First-principles data

According to r²SCAN, ordered HgSn0.5Ge0.5As2 in I-42m (remark: without LO-TO splitting) has a highest Γ-point phonon frequency of 252 cm-1.
According to r2SCAN+rVV10, K2CaZrSe4 in P2/m (300 K) has a lattice contribution to the thermal conductivity of 2.9 W/mK, a lattice contribution to thermal conductivity in the isotopically pure limit of 2.9 W/mK, a lattice contribution to the thermal conductivity with 100 nm grains of 2.4 W/mK, a phonon thermal diffusivity Dph of 2.0 mm²/s, a CV of 1.45 MJ/(m³ K) and a specific-heat-weighted anharmonic phonon linewidth in percent of frequency of 2.2.
At the r²SCAN level, In5GaSb5As in P3m1 (under biaxial strain of +1.5% in the (0001) plane) shows a unit cell dimension a of 4.606 Å, a lattice parameter c of 22.04 Å, a ρ_calc of 5.444 g/cm3, a mean NN distance of 2.761 Å, a shortest As nearest-neighbour distance of 2.652 Å and a largest As–ligand distance in the first coordination shell of 2.762 Å.
At the r2SCAN+rVV10 level, K3NdAs2S8 in C2/c shows a cv at 298 K of 0.478 J/g·K.
At the r2SCAN + SOC level, Bi3AsSe3 in P2_1/m (remark: The undoped crystal's own electrons and holes change the coefficient by 10 μV/K or more up to 10¹⁹ per cm³ at 300 K, up to 10²⁰ at 600 K and up to 10²⁰ at 900 K, and the second set's often at heavier doping and lower temperature too. Those values, of which some even have their sign reversed, hang on the gap, and on giving electrons and holes the same relaxation time. r2SCAN usually makes a gap too narrow. HSE06 gives these bands a gap of 0.04 eV) shows an intrinsic thermopower at room temperature with a scattering rate proportional to the density of states of 36 uV/K, an intrinsic thermopower at 600 K with a scattering rate proportional to the density of states of -4 uV/K and an intrinsic thermopower at 900 K with a scattering rate proportional to the density of states of -28 uV/K.
According to r2SCAN+rVV10, C10H24Br6Ga2P2 in P-1 has an energy separation ΔE to the next valence band of 0.04 eV.
According to r²SCAN, Am2O2I in C2/m has a second-order elastic constant C11 of 110 GPa, a second-order elastic constant C12 of 44.1 GPa, a second-order elastic constant C13 of 25.6 GPa, a second-order elastic constant C22 of 101 GPa, a second-order elastic constant C23 of 28.0 GPa and a second-order elastic constant C33 of 66.9 GPa.
According to MACE-MPA-0 (machine-learned potential), SrPd2Sn2 in C2/m (remark: without LO-TO splitting) has a highest Γ-point phonon frequency of 170 cm-1.
At the r²SCAN level, WFe5Si4 in P4/mmm shows a bulk modulus B of 243 GPa.
At the r2SCAN+rVV10 and r2SCAN level, pharmacolite (CaHAsO4·2H2O) shows a second-order elastic constant C11 of 97.2 GPa, a second-order elastic constant C12 of 32.1 GPa, a second-order elastic constant C13 of 21.4 GPa, a second-order elastic constant C22 of 100 GPa, a second-order elastic constant C23 of 48.3 GPa and a second-order elastic constant C33 of 74.7 GPa.
At the r2SCAN+U level, CrSn(BO3)2 in P-1 shows a second-order elastic constant C24 of -14.1 GPa, a second-order elastic constant C25 of 9.2 GPa, a second-order elastic constant C26 of 9.9 GPa, a second-order elastic constant C34 of -24.7 GPa, a second-order elastic constant C35 of 10.5 GPa and a second-order elastic constant C36 of 2.4 GPa.
According to r²SCAN, ScZr2Ga9 in P4/mmm has a bulk modulus B of 97 GPa.
According to r2SCAN with HSE06 band edges, Mg3Hf/a-SiO2 (remark: a learned potential made the glass; doubtful) has a p-SBH of 6.01 eV.
At the r2SCAN+rVV10 level, Ba2PbPaS6 in P2_1/c shows a theoretical fundamental gap including spin–orbit effects of 0.00 eV.
At the r2SCAN+rVV10 shifted to the HSE06 gap level, C14H16N2O8Zn in P-1 shows a refractive index at 589 nm for light polarized at 24° to b of 1.54, a real part of the refractive index at 589 nm with the electric field 37° off the a axis of 1.87 and a 589 nm refractive index for polarization 23° off the c-axis of 2.44.
At the r2SCAN+rVV10 level, C12H6O4S2 in P2_1/c shows an electron density-of-states effective mass of 2.5 m₀, an effective density of states in the conduction band at room temperature of 1e+20 per cm³, a ΔE to next CB of 0.11 eV, a valence-band hole effective mass of 16 m₀, a density of states effective mass of holes of 19 m₀ and a Nv at room temperature of 2.1e+21 per cm³.
At the r²SCAN level, Sc2Hf3Al in Cmmm shows a dip position in the reflection spectrum of 420 nm and a R at the reflectance dip of 48 %.
According to r²SCAN, AlTa3(PO4)6 in R3 (remark: signs depend on the cell's orientation) has a lattice-mediated part of the Pockels coefficient r33 of 0.67 pm/V, a lattice-mediated part of the Pockels coefficient r11 of 0.51 pm/V, a lattice-mediated part of the Pockels coefficient r13 of -0.41 pm/V, a lattice-mediated part of the Pockels coefficient r22 of -0.24 pm/V, a lattice-mediated part of the Pockels coefficient r51 of -0.02 pm/V and a lattice-mediated part of the Pockels coefficient r41 of -0.14 pm/V.
At the r²SCAN level, ZrTi5N6 in C2/m shows a mean Zr Bader volume of 10.4 Å3, a mean Ti Bader volume of 7.9 Å3 and a mean N Bader volume of 11.6 Å3.
According to r2SCAN+rVV10, CdBeTe2 in P-4m2 has a principal EFG component Vzz at the Te site of -8.35 ×10²¹ V/m² and a Te quadrupolar asymmetry parameter ηQ of 0.04.
According to r²SCAN, ScInZnSe3 in Cmcm (-1% biaxial strain in the (010) plane) has a lowest zone-center optical phonon frequency (negative if imaginary) of 10.54 cm-1, an average electronic part of the relative permittivity of 8.927 and a n_avg (long-wavelength limit, mean over directions) of 2.988.
At the r2SCAN+rVV10 level, Zr–La–O–N glass (26.1 at.% Zr, 12.3 at.% La, 43.8 at.% O and 17.9 at.% N) (remark: a learned potential made the glass) shows a volumetric mass density of 5.710 g/cm3, an elastic modulus of 114.950 GPa, a mean coordination of the cations of 6.074, a mean bond length of 2.266 Å and an energy of formation from the elements of -3.060 eV atom⁻¹.
According to r²SCAN, Ca3RhAl3Si2 in P-62m has a plasma frequency of 3.68 eV, a root mean square (RMS) electron velocity on the Fermi surface of 3.72 ×10⁵ m/s, a product of electrical resistivity ρ and carrier mean free path λ of 16.7 ×10⁻¹⁶ Ω m², an ωp,min of 2.82 eV, a maximum plasma frequency of 4.04 eV and a resistivity scaling figure of merit ρλ for the best axis of 14.8 ×10⁻¹⁶ Ω m².
According to r2SCAN+U, Ca4MgO5 in R-3m (non-spin-polarized) has a ρ_calc of 3.42 g/cm3.